Calculated properties

Task: estimate the HSE06 result for InPd2BaGe(100) surface (P4/nmm) (9.0-Å-thick slab).
Answer: work function 3.27 eV